Computed values

crystal, symmetry, functional, "cell volume (hexagonal axes, Z = 3) [Å³]"
rhombohedral KDySe2, R-3m, r2SCAN+rVV10, 340.4